1. Ag1 Hg1 O2 (P-1), neutral V_O: r²SCAN change in net spin moment caused by a single vacancy 0.00 μB
2. Al2 Mn3 O12 Si3 (Ia-3d), neutral V_O: r²SCAN+U change in net spin moment caused by a single vacancy 0.00 μB